When hcp Sc (P63/mmc, No. 194) is calculated with DFT-r2SCAN, the unit-cell volume is 49.94 Å³ and the number of atoms in the cell is 2.

When VRe (Pm-3m) is calculated with SOGGA, the unit-cell volume (2 atoms) is 27.00 Å³ and the volume per atom is 13.50 Å³.

When Ca3Fe3N5 (P1, No. 1) is calculated with DFT-r2SCAN, the unit-cell volume (Z = 1) is 143.6 Å³.

When ZnCdIn4S8 (F-43m, No. 216) is calculated with PBEsol+D3, the unit-cell volume is 1197 Å³ and the number of atoms in the cell is 56.